DFT (PBEsol) run on monoclinic Ag4CaBaS4 [C2/m] finished: volume of the unit cell = 428.8 Å³, number of formula units Z = 2
DFT-LDA run on paraelectric SbSI finished: volume of the unit cell = 331.7 Å³, number of formula units Z = 4, volume per atom = 27.64 Å³
DFT (PBE) run on orthorhombic NaCsCl2 [Cmcm] finished: volume of the unit cell = 517.8 Å³, number of formula units Z = 4
r2SCAN+rVV10 run on rhombohedral RhAgSe2 [R3m] finished: volume of the unit cell (hexagonal axes) = 245.8 Å³, number of formula units Z = 3
DFT-LDA run on monoclinic NbLiO3 [C2/m] finished: volume of the unit cell (Z = 4) = 227.4 Å³
r2SCAN meta-GGA run on tetragonal AlCu3 [P4/mmm] finished: volume of the unit cell (4 atoms) = 48.52 Å³, volume per atom = 12.13 Å³
DFT-LDA run on rhombohedral Ni3PtSi4 [R3] finished: volume of the unit cell (hexagonal axes) = 283.9 Å³, number of atoms in the cell = 24
r2SCAN meta-GGA run on orthorhombic Cu2ScYO2TeSe [Imm2] finished: volume of the unit cell = 536.5 Å³, number of formula units Z = 4
r2SCAN meta-GGA run on YbZnAlH [P4/nmm] finished: volume of the unit cell = 122.2 Å³, number of atoms in the cell = 8, volume per atom = 15.28 Å³
DFT (PBEsol) run on triclinic Au5Ag3Se4 [P1] finished: volume of the unit cell (Z = 1) = 255.0 Å³
SG4 run on cubic Co3NbTe4 [P-43m] finished: volume of the unit cell (8 atoms) = 170.2 Å³, volume per atom = 21.28 Å³
r2SCAN meta-GGA run on SrBi2O6 [P-31m] finished: volume of the unit cell (9 atoms) = 144.3 Å³
MACE-MPA-0 (machine-learned potential) run on tetragonal GeSi9 [I-4m2] finished: volume of the unit cell = 413.6 Å³, number of formula units Z = 2
r2SCAN meta-GGA run on tetragonal Al2ZnCr [I4/mmm] finished: volume of the unit cell (8 atoms) = 116.9 Å³
r2SCAN meta-GGA run on tetragonal Lu3CuSb2Te2 [P-4m2] finished: volume of the unit cell = 285.6 Å³, number of formula units Z = 1, volume per atom = 35.71 Å³
r2SCAN+D3(BJ) run on orthorhombic HgCd2SeTe2 [Imm2] finished: volume of the unit cell = 391.2 Å³, number of atoms in the cell = 12
r2SCAN+rVV10 run on monoclinic Sn2SbCl7 [C2/c] finished: volume of the unit cell (40 atoms) = 1160 Å³
r2SCAN meta-GGA run on orthorhombic W5Ti [Cmmm] finished: volume of the unit cell = 190.0 Å³, number of atoms in the cell = 12, volume per atom = 15.83 Å³
HSE06 hybrid DFT run on Zn2In [Cmcm] finished: volume of the unit cell (Z = 4) = 225.4 Å³
r2SCAN meta-GGA run on trigonal AlAuBe2O4 [P-3m1] finished: volume of the unit cell (8 atoms) = 71.52 Å³
r2SCAN meta-GGA run on Ga2Al7 [R-3m] finished: volume of the unit cell (hexagonal axes) = 441.7 Å³, number of atoms in the cell = 27
DFT (PBEsol) run on monoclinic Ga4N3P [Pm] finished: volume of the unit cell (8 atoms) = 106.4 Å³, volume per atom = 13.30 Å³
vdW-DF3-opt2 run on tetragonal Nb3Se2 [I4/mmm] finished: volume of the unit cell = 193.5 Å³, number of formula units Z = 2
SevenNet-0 (machine-learned potential) run on orthorhombic AlScYN3 [Imm2] finished: volume of the unit cell = 141.4 Å³, number of formula units Z = 2, volume per atom = 11.78 Å³
rigid-ion Morse (force field) run on tetragonal Ti2CaSr2O7 [I4mm] finished: volume of the unit cell = 305.7 Å³, number of atoms in the cell = 24, volume per atom = 12.74 Å³
r2SCAN meta-GGA run on Sc2NiS [Cmcm] finished: volume of the unit cell = 274.9 Å³, number of atoms in the cell = 16, volume per atom = 17.18 Å³
LAK run on tetragonal BiSn2Sr [P4/mmm] finished: volume of the unit cell (Z = 1) = 127.9 Å³
DFT-LDA run on rhombohedral CaCN2 [R-3m] finished: volume of the unit cell (hexagonal axes, 12 atoms) = 164.9 Å³, volume per atom = 13.74 Å³
r2SCAN meta-GGA run on cubic Au2AgY [Fm-3m] finished: volume of the unit cell = 323.4 Å³, number of atoms in the cell = 16
r2SCAN meta-GGA run on rhombohedral Al2Ga2PN3 [R3m] finished: volume of the unit cell (hexagonal axes) = 308.0 Å³, number of formula units Z = 3
DFT (PBEsol) run on Co3Pt2Ga8 [Cmmm] finished: volume of the unit cell (26 atoms) = 383.8 Å³
DFT-LDA run on hexagonal AlTaTiN [P-6m2] finished: volume of the unit cell (8 atoms) = 104.5 Å³